LaNiGa3 (space group I4mm)
functional: MACE-MPA-0 (machine-learned potential)
volume of the conventional unit cell: 194.9 Å³
number of formula units Z: 2

rhombohedral Al5P2AsSb2 (space group R3m)
functional: PBEsol
volume of the conventional unit cell (hexagonal axes): 726.0 Å³
number of formula units Z: 3
volume per atom: 24.20 Å³